Calculated properties

When ScTiGe4 (Amm2) is calculated with r²SCAN, the total magnetic moment per atom is 0.00 μ_B/atom.